Computed values

* NaTlAc2Te4 in P2/m, monoclinic, at 300 kelvin: r²SCAN+rVV10 κ_L,a 0.97 W/(m·K), lattice thermal conductivity along [010] 1.2 W/(m·K), lattice part of the thermal conductivity along c 0.72 W/(m·K)
* Ag2HgSnTe2S2 in C2, monoclinic: r2SCAN meta-GGA calculated band gap 0.30 eV
* MgS0.875Se0.125/Hg0.4375Zn0.5625S on GaAs(001): HSE06 + spin-orbit coupling CBO (Hg0.4375Zn0.5625S − MgS0.875Se0.125) -1.520 eV, VBO (MgS0.875Se0.125 − Hg0.4375Zn0.5625S) -1.000 eV, calculated E_g(MgS0.875Se0.125) 4.234 eV, calculated E_g(Hg0.4375Zn0.5625S) 1.714 eV
* RbNa2H3 in Immm, orthorhombic, +1.5% [001] uniaxial strain, lateral dimensions fixed: DFT-LDA lowest Γ-point phonon frequency excluding acoustic modes (imaginary reported as negative) 76.62 cm^-1
* BiCrIrO6 in P42nm, tetragonal: r²SCAN+U minimum Ir–O interatomic distance 1.96 Å, minimum Cr–O interatomic distance 1.97 Å, minimum Bi–O interatomic distance 2.13 Å
* amorphous ZnSnO3, H on O's site, mean over sites, Fermi level at the valence band's top, against H2 molecules and O2 molecules: r2SCAN meta-GGA (remark: the same calculation in HSE06 failed its lab check; a learned potential made the glass; only 2 of 6 sites gave a value) defect formation enthalpy in charge state 0 4.32 eV
* Tl3ReO6 in P-1: HSE06 hybrid DFT calculated minimum vertical gap between the valence and conduction bands 2.94 eV, calculated band gap in the presence of spin-orbit coupling 2.80 eV
* BaYMnSe4 in P-1: r²SCAN+rVV10 energy above hull (E_hull) 89 meV per atom, crystal binding energy relative to isolated atoms 4.68 eV/atom, density 5.33 g/cm³
* CaHfRh in P4/nmm, tetragonal: r2SCAN meta-GGA enthalpy of formation -0.54 eV/atom
* KNaHfTe3 in C2/m: r²SCAN+rVV10 barycentre of the filled part of the Te 5p band referenced to the valence band edge E_v -1.97 eV
* CrUI6 in C2/m: r²SCAN+U+rVV10 Cr atomic magnetic moment μ(Cr) 3.67 μB, U atomic magnetic moment μ(U) 2.22 μB
* NaBeP in P4/nmm, tetragonal: DFT (PBEsol) lowest Γ-point phonon frequency excluding acoustic modes (imaginary reported as negative) 152.3 cm^-1, ⟨ε_∞⟩ 7.560, isotropic average of the lattice thermal conductivity tensor at room temperature 10.32 W/(m·K), κ_lat ⊥ c at room temperature 13.12 W/(m·K), lattice thermal conductivity in the c direction at room temperature 4.713 W/(m·K), Tr(κ_L)/3 at room temperature with zero isotopic mass variance 10.32 W/(m·K)